Computed values

Within r²SCAN+rVV10, Mn2TaTe6 (space group C2/m) is found to have a volume of 27 Å³/atom.
Ca8Y (space group I4/mmm) was studied in PBEsol, where its volume equals 39 Å³/atom.